ScAl₂N₃ (I4̄m2)
functional: LDA
cell volume V (Z = 2): 135.9 Å³
volume per atom: 11.32 Å³

Co₅RuNi₆Cu₃ (P31m)
functional: PBEsol
volume of the unit cell: 161.3 Å³
number of formula units Z: 1

LaGaSe₂ (P2₁)
functional: HISS+SOC
unit cell volume (8 atoms): 200.3 Å³

TiMnTe₄ (P3̄m1)
functional: r2SCAN+rVV10
unit cell volume: 162.6 Å³
number of atoms in the cell: 6
volume per atom: 27.10 Å³

mackinawite (FeS) (P4/nmm)
functional: r2SCAN
unit cell volume: 78.00 Å³
number of formula units Z: 2

PbZrN2 (I-42d)
functional: PET-MAD-S 1.6 (machine-learned potential)
volume of the unit cell (Z = 4): 292.2 Å³

SrLa₂O₄ (Fd3̄m)
functional: HSE06
cell volume V (56 atoms): 1092 Å³

Sr₂HfSnO₆ (I4/m)
functional: MACE-MPA-0 (machine-learned potential)
volume of the unit cell: 275.4 Å³
number of atoms in the cell: 20

Li₄GeO₄ (Cmcm)
functional: HSE06
cell volume (36 atoms): 342.4 Å³

Y₂Co₂Te (P6̄m2)
functional: LDA
unit cell volume (Z = 1): 101.9 Å³

SnPbSeTe (R3m)
functional: rVV10
cell volume V (hexagonal axes, Z = 6): 769.2 Å³

LaCe₂SnO (P4/mmm)
functional: PBEsol+U
unit cell volume: 115.7 Å³
number of formula units Z: 1